Computed values

When Ta2Rh3Pt3 (Pmmm) is calculated with r²SCAN, the tantalum 5d density of states at the Fermi energy per eV per tantalum atom is 0.14, the rhodium 4d density of states at the Fermi energy per eV per rhodium atom is 0.68 and the platinum 5d density of states at the Fermi energy per eV per platinum atom is 0.46.

We ran r²SCAN on Rh2ZnAl (P4/mmm) and found that its rhodium 4d density of states at the Fermi energy per eV per rhodium atom is 0.37, its zinc 3d density of states at the Fermi energy per eV per zinc atom is 0.013 and its aluminum 3p density of states at the Fermi energy per eV per aluminum atom is 0.13.

We ran r²SCAN on Ti4Al3 (P6/mmm) and found that its titanium 3d density of states at the Fermi energy per eV per titanium atom is 0.75 and its aluminum 3p density of states at the Fermi energy per eV per aluminum atom is 0.096.

When Sr6Ag2N (P21/c) is calculated with r²SCAN, the strontium 4d density of states at the Fermi energy per eV per strontium atom is 0.58, the silver 4d density of states at the Fermi energy per eV per silver atom is 0.021 and the nitrogen 2p density of states at the Fermi energy per eV per nitrogen atom is 0.14.